Computed values

Task: estimate the r2SCAN result for PtRhCaSi2 (space group I-4m2).
Answer: calculated bandgap energy 0.00 eV

Task: estimate the r2SCAN result for NiCo2Nb2TiSi3 (space group P3m1).
Answer: density 6.30 g/cc, energy relative to the most stable decomposition products 64 meV per atom and cohesive energy 5.76 eV atom⁻¹

Task: estimate the HSE06 result for ordered Ba2Ge0.5Si0.5S4 (space group Pmc21).
Answer: calculated bandgap energy 3.57 eV

Q: What does r²SCAN+rVV10 with HSE06 band edges give for V_Ga in Ga4HgAs4Se (space group R3m) (site 3a at 0 0 0.19, in the growth that favours it most)?
A: The formation energy at the VBM for charge state +1 is 2.49 eV, the formation energy at the VBM for charge state 0 is 3.17 eV, the formation energy at the VBM for charge state -2 is 3.56 eV and the formation energy at the VBM for charge state -3 is 4.11 eV.